Computed values

At the DFT (r2SCAN) level, Rb$_{2}$KAg$_{3}$Sb$_{2}$ in #166 shows a CBM effective mass of 0.35 mₑ.
According to r2SCAN+U, CaV$_{3}$O(PO$_{4}$)$_{3}$ in #4 has a CBM effective mass of 47.00 mₑ.
At the r2SCAN+rVV10 level, C$_{10}$H$_{10}$Br$_{2}$CdN$_{2}$ in #58 shows a CBM effective mass of 4.40 mₑ.
According to r2SCAN+rVV10, PrSmCl$_{3}$ in #12 has a CBM effective mass of 1.80 mₑ.